Computed values

At the PBEsol+DMFT level, WMoRuCo5 (No. 38) shows an electronic heat capacity coefficient γ of 25.560 mJ/(mol K²).